Within DFT (r2SCAN), marcasite-type OsP2 in Pnnm is found to have a unit cell volume (6 atoms) of 88.62 Å³. Cu₃IBr₂ in P3̄m1, trigonal was studied in DFT (LDA), where its volume of the conventional unit cell (Z = 1) equals 115.7 Å³. Within DFT (r2SCAN), W₂Si₃ in I4/mmm, tetragonal is found to have a unit cell volume of 136.5 Å³ and a number of atoms in the cell of 10. Within PET-OMAD-S (machine-learned potential), Ag3CuAl4 in P4/mmm is found to have a cell volume V of 123.0 Å³ and a number of formula units Z of 1. Within optPBE-vdW, YSeCl in Pmmn, orthorhombic is found to have a unit cell volume (6 atoms) of 176.6 Å³. LuYLaF₃Br₆ in Cm, monoclinic was studied in rVV10, where its unit cell volume (Z = 2) equals 697.0 Å³. La₂CaSbN in P4/mmm, tetragonal was studied in PET-MAD-S 1.6 (machine-learned potential), where its unit cell volume equals 124.6 Å³ and its number of atoms in the cell equals 5. Within SevenNet-0 (machine-learned potential), CdZnSe₂ in Cmmm, orthorhombic is found to have a unit cell volume of 449.0 Å³ and a number of atoms in the cell of 16. Within DFT (r2SCAN), Ti2Mn2Co2SnGe in P-4m2 is found to have a unit cell volume of 102.7 Å³, a number of formula units Z of 1 and a volume per atom of 12.84 Å³. Within DFT-PBEsol, CrTiN in P4/nmm, tetragonal is found to have a conventional cell volume (6 atoms) of 60.66 Å³. Within HSE03, Mg₂Ca₂AsSe₂Cl in Imm2, orthorhombic is found to have a unit-cell volume (Z = 2) of 379.1 Å³. Within WC, cubic TiPbO₃ in Pm3̄m, cubic is found to have a volume of the unit cell of 60.40 Å³, a number of formula units Z of 1 and a volume per atom of 12.08 Å³. SnAl₂I₆ in R3, rhombohedral was studied in r2SCAN+D3(BJ), where its volume of the conventional unit cell (hexagonal axes, 27 atoms) equals 1106 Å³ and its volume per atom equals 40.97 Å³. Within revPBE, PbTlI₃ in Cmcm, orthorhombic is found to have a unit cell volume of 946.0 Å³ and a number of atoms in the cell of 20. Within AM05, HfSi₃O₈ in C2/m, monoclinic is found to have a unit cell volume of 214.7 Å³ and a number of formula units Z of 2. SnPd₃ in Fm3̄m, cubic was studied in DFT (r2SCAN), where its unit cell volume equals 258.3 Å³ and its number of atoms in the cell equals 16. HgZn4Se4Te in Imm2 was studied in DFT (r2SCAN), where its unit cell volume equals 502.6 Å³, its number of formula units Z equals 2 and its volume per atom equals 25.13 Å³. Hf3Ru2Pt in P4/mmm was studied in PET-OMat-S (machine-learned potential), where its conventional cell volume (Z = 1) equals 105.2 Å³ and its volume per atom equals 17.54 Å³. Within r2SCAN+rVV10, NbCs₂I₅Br in I4mm, tetragonal is found to have a unit-cell volume of 740.2 Å³ and a number of atoms in the cell of 18. Within DFT-PBEsol, CuCr₂H₂ in I4/mmm, tetragonal is found to have a unit cell volume of 79.00 Å³, a number of atoms in the cell of 10 and a volume per atom of 7.900 Å³. Within r2SCAN+D3(BJ), Bi₄Mg₄CaBa in Cmme, orthorhombic is found to have a unit cell volume of 1216 Å³ and a number of formula units Z of 4. Within DFT (r2SCAN), GdRh in Pm-3m is found to have a cell volume V (2 atoms) of 40.94 Å³. Within DFT-PBEsol, Ga₃ZnPt₄Y₂ in P4̄m2, tetragonal is found to have a cell volume V of 178.7 Å³ and a number of atoms in the cell of 10. Within DFT (r2SCAN), AuNiMn₄N₂ in P6̄m2, hexagonal is found to have a cell volume V of 94.88 Å³ and a number of atoms in the cell of 8. eta-Ni₂W₄C was studied in DFT (r2SCAN), where its unit cell volume equals 1422 Å³, its number of atoms in the cell equals 112 and its volume per atom equals 12.70 Å³. Within MS2, Zr₂La₂O₇ in Fd3̄m, cubic is found to have a cell volume V of 1251 Å³ and a number of formula units Z of 8. Within DFT-PBEsol, SrRu2O6 in P-31m is found to have a unit cell volume of 121.0 Å³ and a number of atoms in the cell of 9. Within DFT (r2SCAN), Zn₄MgS₂O₃ in Cm, monoclinic is found to have a cell volume V (Z = 2) of 291.4 Å³. TlRh₆NdB₂ in Fm3̄m, cubic was studied in DFT (r2SCAN), where its conventional cell volume equals 587.6 Å³ and its number of atoms in the cell equals 40. GeSiO₄ in Cm, monoclinic was studied in DFT-PBE, where its cell volume equals 459.3 Å³ and its number of formula units Z equals 4. CsBrCl₂ in R3̄m, rhombohedral was studied in DFT (LDA), where its cell volume (hexagonal axes, Z = 3) equals 349.4 Å³. TaZrB₄ in Immm, orthorhombic was studied in DFT (r2SCAN), where its unit cell volume equals 115.7 Å³ and its number of atoms in the cell equals 12.